compound, symmetry, system, method, remark, result
ferroelectric orthorhombic hafnium oxide, -, (Al_Hf + Ti_Hf) complex, PBE0, -, binding energy (positive if they attract) (Al_Hf(0) + Ti_Hf(0) → Al_Hf–Ti_Hf(0)) 0.22 eV; binding energy (positive if they attract) (Al_Hf(-1) + Ti_Hf(0) → Al_Hf–Ti_Hf(-1)) 0.21 eV; binding energy (positive if they attract) (Al_Hf(-1) + Ti_Hf(-1) → Al_Hf–Ti_Hf(-2)) -0.09 eV; binding energy (positive if they attract) (Al_Hf(-1) + Ti_Hf(-2) → Al_Hf–Ti_Hf(-3)) -0.19 eV
wurtzite aluminum nitride, "P6_3mc, hexagonal", (C_N + Li_Al) complex, HSE06, C_N–Li_Al(+5) can rearrange into a lower defect; C_N–Li_Al(+5) may not be converged; C_N–Li_Al can rearrange into a lower defect; C_N(+4) may not be converged, binding energy (positive if they attract) (C_N(+4) + Li_Al(+1) → C_N–Li_Al(+5)) 5.82 eV
monoclinic ZrO2, P21/c, Ge on Zr's site next to Hf on Zr's site, HSE06, -, binding energy (positive if they attract) (Ge_Zr(+1) + Hf_Zr(0) → Ge_Zr–Hf_Zr(+1)) 0.02 eV; binding energy (positive if they attract) (Ge_Zr(0) + Hf_Zr(0) → Ge_Zr–Hf_Zr(0)) 0.01 eV; binding energy (positive if they attract) (Ge_Zr(-2) + Hf_Zr(0) → Ge_Zr–Hf_Zr(-2)) 0.02 eV
θ-Al2O3, C2/m, Ga on Al's site next to Hf on Al's site, r²SCAN, -, binding energy (positive if they attract) (Ga_Al(0) + Hf_Al(+1) → Ga_Al–Hf_Al(+1)) -0.02 eV; binding energy (positive if they attract) (Ga_Al(0) + Hf_Al(-1) → Ga_Al–Hf_Al(-1)) 0.79 eV